First-principles data

cubic MgScAg₂ (Fm3̄m, No. 225)
functional: HSE06
unit cell volume: 307.8 Å³
number of atoms in the cell: 16
volume per atom: 19.24 Å³

orthorhombic BN (Amm2, No. 38)
functional: HSE06
unit cell volume: 94.92 Å³
number of formula units Z: 6